First-principles data

Within r2SCAN meta-GGA, Cr8GaGe3C4 (Pmm2) is found to have a cell volume (16 atoms) of 187.0 Å³.

BaFe2Se4 (Cccm) was studied in r2SCAN meta-GGA, where its cell volume V equals 788.8 Å³ and its number of atoms in the cell equals 28.